Simulation summary

| Formula | Symmetry | Method | Formation energy per atom [eV/atom] |
|---|---|---|---|
| InScAu2Si2 | P-6m2 | OFR2 | -0.4 |
| Er2PoS2 | No. 71 | r2SCAN+rVV10 | -2.0 |